Computed values

According to r2SCAN meta-GGA, Cu3ZnGa2 in P4/mmm has a volume of the conventional unit cell (Z = 1) of 78.09 Å³. At the PET-OMat-S (machine-learned potential) level, CdNi$_{2}$Sc$_{3}$ in P4/mmm, #123 shows a volume of the conventional unit cell (Z = 1) of 108.1 Å³ and a volume per atom of 18.01 Å³. At the optB88-vdW level, HfTiCN in P4/mmm, #123 shows a volume of the conventional unit cell of 43.84 Å³ and a number of formula units Z of 1. At the vdW-DF-cx level, CdI2-type titanium dichloride in P$\bar{3}$m1, #164 shows a volume of the conventional unit cell (Z = 1) of 57.27 Å³. At the GGA-PBEsol level, Pb$_{3}$AgLa$_{5}$ in P6$_{3}$/mcm, #193 shows a volume of the conventional unit cell (Z = 2) of 557.9 Å³. At the r2SCAN meta-GGA level, CoCs$_{4}$O$_{2}$I in Cmmm, #65 shows a volume of the conventional unit cell of 693.1 Å³ and a number of atoms in the cell of 16. At the r2SCAN meta-GGA level, Cr$_{2}$MoNd$_{3}$B$_{12}$ in C2/m, #12 shows a volume of the conventional unit cell (72 atoms) of 774.7 Å³. According to MACE-MPA-0 (machine-learned potential), Fe$_{4}$TaHf$_{5}$ in P4/mmm, #123 has a volume of the conventional unit cell of 163.7 Å³ and a number of formula units Z of 1. According to PET-OMAD-S (machine-learned potential), Mg$_{3}$CdS$_{3}$Se in R3m, #160 has a volume of the conventional unit cell (hexagonal axes) of 573.7 Å³ and a number of atoms in the cell of 24. At the PET-OMAD-S (machine-learned potential) level, GaRe$_{2}$C in P$\bar{6}$m2, #187 shows a volume of the conventional unit cell (4 atoms) of 48.87 Å³ and a volume per atom of 12.22 Å³. At the SevenNet-l3i5 (machine-learned potential) level, hafnium silicate in F$\bar{4}$3m, #216 shows a volume of the conventional unit cell of 561.2 Å³, a number of formula units Z of 4 and a volume per atom of 23.38 Å³. At the r2SCAN meta-GGA level, HfCaO in Pmmn, #59 shows a volume of the conventional unit cell (78 atoms) of 1303 Å³.